DFT results

tetragonal LaPd<sub>2</sub>Sn<sub>2</sub> in P4/nmm
functional: r2SCAN
dip position in the reflection spectrum: 450 nm
reflectivity at the dip wavelength: 31 %

DyNi2O6 in P-31m
functional: PBEsol
volumetric mass density: 6.615 g/cc
mean nearest-neighbour distance: 1.881 Å
lattice parameter a: 4.791 Å
c-axis length: 4.748 Å
mean Ni-site bond distance (CN = 6): 1.841 Å

monoclinic Lu(OH)Se in P2<sub>1</sub>/m
functional: r2SCAN
electron effective mass: 1.00 m0

orthorhombic VCrB<sub>4</sub> in Pmmm
functional: MACE-MPA-0 (machine-learned potential)
maximum phonon frequency at Γ (simulation cell): 957.5 1/cm
mixing enthalpy with respect to P6/mmm VB<sub>2</sub> and P6/mmm CrB<sub>2</sub>: -19.56 meV per atom

monoclinic Ag<sub>2</sub>CdSnSe<sub>3</sub>S in Cm
functional: r²SCAN+SOC
remark: The undoped crystal's own electrons and holes change the coefficient by 10 μV/K or more up to 10¹⁹ per cm³ at 600 K and up to 10²⁰ at 900 K, and the second set's often at heavier doping and lower temperature too. Those values, of which some even have their sign reversed, hang on the gap, and on giving electrons and holes the same relaxation time. r2SCAN usually makes a gap too narrow. HSE06 gives these bands a gap of 0.81 eV
σ/τ in the direction of maximum conductivity at zero doping and T = 300 K: 0.011 ×10¹⁸ per Ω m s
σ/τ in the direction of maximum conductivity at zero doping and T = 600 K: 0.33 ×10¹⁸ per Ω m s
σ/τ in the direction of maximum conductivity at zero doping and T = 900 K: 1.3 ×10¹⁸ per Ω m s
electrical conductivity divided by relaxation time (undoped, second-best conducting axis, 300 K): 0.0080 ×10¹⁸ per Ω m s
electrical conductivity divided by relaxation time (undoped, second-best conducting axis, 600 K): 0.28 ×10¹⁸ per Ω m s
electrical conductivity divided by relaxation time (undoped, second-best conducting axis, 900 K): 1.1 ×10¹⁸ per Ω m s

monoclinic Ba<sub>2</sub>CaSnTe<sub>4</sub> in P2/m, p-type carriers
functional: r²SCAN+SOC
Seebeck coefficient at 900 K and a carrier concentration of 1e+18 cm⁻³: 736 μV/K
Seebeck coefficient at 900 K and a carrier concentration of 1e+19 cm⁻³: 538 μV/K
Seebeck coefficient at 900 K and a carrier concentration of 1e+20 cm⁻³: 340 μV/K
Seebeck coefficient at 900 K and a carrier concentration of 1e+21 cm⁻³: 146 μV/K

rhombohedral Ba<sub>6</sub>Rh<sub>2</sub>PdAu in R3
functional: r2SCAN
remark: metallic, and in good metals electrons carry most of the heat
bulk-to-shear modulus ratio: 2.91
longitudinal acoustic velocity: 2.56 km/s
shear-wave speed c<sub>s</sub>: 1.24 km/s
average elastic wave velocity v<sub>m</sub>: 1.39 km/s
T<sub>D</sub>: 123 K
minimum lattice thermal conductivity: 0.24 W m-1 K-1

tetragonal Ru<sub>2</sub>TaGe in I4/mmm
functional: r2SCAN
partial DOS of Ru 4d states at E<sub>F</sub> per eV and Ru atom: 0.43
partial DOS of Ta 5d states at E<sub>F</sub> per eV and Ta atom: 0.48
partial DOS of Ge 4s states at E<sub>F</sub> per eV and Ge atom: 0.037
partial DOS of Ge 4p states at E<sub>F</sub> per eV and Ge atom: 0.20

CaLaRhGa in Amm2
functional: r2SCAN
partial DOS of Ca 3d states at E<sub>F</sub> per eV and Ca atom: 0.39
partial DOS of La 5d states at E<sub>F</sub> per eV and La atom: 0.82
partial DOS of La 4f states at E<sub>F</sub> per eV and La atom: 0.078
partial DOS of Rh 4d states at E<sub>F</sub> per eV and Rh atom: 0.29
partial DOS of Ga 4s states at E<sub>F</sub> per eV and Ga atom: 0.025
partial DOS of Ga 4p states at E<sub>F</sub> per eV and Ga atom: 0.63

Ti3Si2 in P4/mbm
functional: BEEF-vdW
enthalpy of formation: -0.75 eV per atom

C14H12BNO8 in P-1
functional: HSE06
computed minimum direct band gap: 4.63 eV
computed SOC-corrected band gap: 4.60 eV

rock-salt YSe in Fm-3m
functional: r2SCAN
computed bandgap energy: 0.00 eV
expt.: band gap 0 eV (a metal, no gap)

tetragonal Sr<sub>8</sub>Sb<sub>4</sub>OF<sub>2</sub> in I4/mmm
functional: r²SCAN+rVV10
occupation n_2p per F atom: 5.8
occupied F 2p band center relative to the valence band maximum: -7.07 eV

cubic perovskite SrNbO<sub>3</sub>, +1.6% (111) biaxial strain, out-of-plane dimension fixed
functional: TM
DOS within ~0.2 eV of E<sub>F</sub>: 0.259 states/eV per atom
strain energy: 7.804 meV per atom
mean in-plane stress σ<sub>∥</sub> (positive = tensile): 6.082 GPa

rhombohedral GaAl<sub>3</sub>O<sub>6</sub> in R-3
functional: r2SCAN
remark: without LO-TO splitting
highest-frequency Γ mode without LO–TO splitting: 819 1/cm

KSbPo2 in C2/c
functional: r²SCAN+rVV10
E<sub>hull</sub>: 48 meV per atom
crystal binding energy relative to isolated atoms: 2.58 eV per atom
volumetric mass density: 5.91 g/cc
SOC-corrected formation energy: -0.383 eV per atom

monoclinic Mo<sub>2</sub>VSe<sub>6</sub> in Cm
functional: rVV10
DOS within ~0.2 eV of E<sub>F</sub>: 0.390 states/eV per atom
electron spin polarization in an energy window around E<sub>F</sub>: -9.79 %
maximum atom-resolved spin moment: 0.477 Bohr magnetons

orthorhombic KBi<sub>2</sub>CuS<sub>4</sub> in Cmc2<sub>1</sub>, Pb incorporated on the Bi sublattice, at (0, 0.35, 0.21), Wyckoff 4a
functional: r²SCAN with HSE06 band edges
remark: further charges may be stable
unpaired-electron count n<sub>unp</sub> at a net charge of 0: 1
unpaired-electron count n<sub>unp</sub> at a net charge of -1: 0.00

rhombohedral BaPtH6 in R-3m
functional: r2SCAN
bulk modulus B: 35 GPa

orthorhombic LaNi<sub>3</sub>Rh<sub>2</sub> in Cmmm
functional: r2SCAN
EFG V<sub>zz</sub> (La): 7.76 ×10²¹ V/m²
η<sub>Q</sub>(La): 0.49
magnitude of C<sub>Q</sub>(La): 38.7 MHz
highest ν<sub>NQR</sub>(La): 8.08 MHz
EFG V<sub>zz</sub> (Rh): -5.69 ×10²¹ V/m²
η<sub>Q</sub>(Rh): 0.21

tetragonal Ni<sub>9</sub>IrGa<sub>2</sub> in P4/mmm
functional: r2SCAN
small-sphere absorption in water over the 400–700 nm range: 14 μm²/μm³
small-sphere absorption in water over the 700–1350 nm range: 3.0 μm²/μm³

MoNi2Au in P4/mmm
functional: r2SCAN
Re ε<sub>r</sub> at 633 nm wavelength: -2.3
ε<sub>2</sub> at 633 nm: 29

tetragonal CeCdAsO in P4/nmm
functional: r2SCAN
maximum spin moment within an atomic sphere: 0.93 Bohr magnetons

Cr(110) on CaSnO3(001) (orthorhombic perovskite structure)
functional: r²SCAN+rVV10
interfacial spacing d: 1.24 Å

monoclinic VP<sub>2</sub>O<sub>7</sub> in P2<sub>1</sub>
functional: HSE06, on the structure from r²SCAN+U, of the electrons alone, at long wavelengths
refractive index n (HSE06): 1.827
HSE06-calculated refractive-index anisotropy Δn: 0.156

orthorhombic LiMgPO<sub>4</sub> in Pnma
functional: r2SCAN
occupation n_3p per P atom: 1.0
occupied P 3p band center relative to the valence band maximum: -4.95 eV
occupation n_2p per O atom: 5.2
occupied O 2p band center relative to the valence band maximum: -2.63 eV

triclinic Sc<sub>3</sub>TiO<sub>6</sub> in P-1
functional: r²SCAN+U
bulk modulus B: 185 GPa

orthorhombic YPS in Pnma, p-type carriers
functional: r²SCAN+SOC
remark: The undoped crystal's own electrons and holes change the coefficient by 10 μV/K or more up to 10¹⁹ per cm³ at 600 K and up to 10²⁰ at 900 K, and the second set's often at heavier doping and lower temperature too. Those values, of which some even have their sign reversed, hang on the gap, and on giving electrons and holes the same relaxation time. r2SCAN usually makes a gap too narrow. HSE06 gives these bands a gap of 0.89 eV
Seebeck coefficient at 300 K and a carrier concentration of 1e+18 cm⁻³: 597 μV/K
Seebeck coefficient at 300 K and a carrier concentration of 1e+19 cm⁻³: 400 μV/K
Seebeck coefficient at 300 K and a carrier concentration of 1e+20 cm⁻³: 211 μV/K
Seebeck coefficient at 300 K and a carrier concentration of 1e+21 cm⁻³: 79 μV/K

orthorhombic Y<sub>2</sub>ScAg in Imm2
functional: r2SCAN
ε″ (interband, 0.5 eV): 76
ε″ (interband, 0.75 eV): 45
ε″ (interband, 1 eV): 28
ε″ (interband, 1.25 eV): 19
ε″ (interband, 1.5 eV): 17
ε″ (interband, 2 eV): 13

tetragonal SrAg<sub>2</sub>Sn<sub>2</sub> in I4/mmm, (112) facet
functional: r2SCAN
γ<sub>surf</sub>: 0.66 J/m²

Fm-3m Al(100) on I4/m Nb4N5(100), fit 2
functional: r²SCAN+rVV10
ideal work of separation (W<sub>sep</sub>): 1.94 J/m²
minimum atom–atom distance between film and substrate: 1.85 Å
ΔΦ (Al relative to Nb<sub>4</sub>N<sub>5</sub>): -0.121 eV

Sc5Zr5Ga6 in Amm2
functional: r2SCAN
avg. Bader vol. (Sc): 12.1 Å³
avg. Bader vol. (Zr): 19.7 Å³
avg. Bader vol. (Ga): 28.0 Å³